First-principles data

Task: estimate the r2SCAN result for Co4NiPt [C2, #5].
Answer: size of the spin polarisation at Fermi level 68 % and lead of parallel spins over the best other order 25.9 meV per magnetic atom